Task: estimate the r2SCAN+rVV10 result for Br8CdCs3Tl3 in R-3m.
Answer: formation energy from the elements -1.36 eV atom⁻¹

Task: estimate the r2SCAN result for AgAl2PtTi2 in P-6m2.
Answer: formation energy from the elements -0.58 eV atom⁻¹

Q: What does WC give for AuIn in P63/mmc?
A: The formation energy from the elements is -0.17 eV atom⁻¹.
Measurements on AuIn (phase not stated) find a formation enthalpy of -10.8 kcal/mol (298.15 K).

Q: What does PBEsol give for CoRu2Sb in Fm-3m?
A: The formation energy from the elements is 0.13 eV atom⁻¹.

Q: What does BEEF-vdW give for AuCaPSr in F-43m?
A: The formation energy from the elements is -0.94 eV atom⁻¹.

Task: estimate the r2SCAN result for O4PtZn2 in Cmmm.
Answer: formation energy from the elements -1.15 eV atom⁻¹

Q: What does r2SCAN give for La3Pd4Zn4 in C2/m?
A: The formation energy from the elements is -0.68 eV atom⁻¹.

Q: What does r2SCAN+rVV10 give for TlGaTe2 (thallium gallium ditelluride) in I4/mcm?
A: The formation energy from the elements is -0.44 eV atom⁻¹.

Task: estimate the r2SCAN+rVV10 result for In2SnTe in I-42d.
Answer: formation energy from the elements -0.20 eV atom⁻¹

Q: What does r2SCAN give for GaHg2LiTe4 in I-42m?
A: The formation energy from the elements is -0.47 eV atom⁻¹.

Task: estimate the PBEsol result for Mo2N4TiV in P3m1.
Answer: formation energy from the elements -1.07 eV atom⁻¹

Q: What does TM give for CN3Zr4 in Pm-3m?
A: The formation energy from the elements is -1.69 eV atom⁻¹.

Task: estimate the BEEF-vdW result for Hg5PbSe6 in C2/m.
Answer: formation energy from the elements -0.08 eV atom⁻¹

Q: What does r2SCAN+rVV10 give for PSiSn in Cmcm?
A: The formation energy from the elements is -0.04 eV atom⁻¹.

Task: estimate the HSE06 result for Al3In4Sb7 in R3m.
Answer: formation energy from the elements -0.23 eV atom⁻¹

Q: What does r2SCAN+rVV10 give for P2Pt2Y in I4/mmm (spin-unpolarized)?
A: The formation energy from the elements is -0.91 eV atom⁻¹.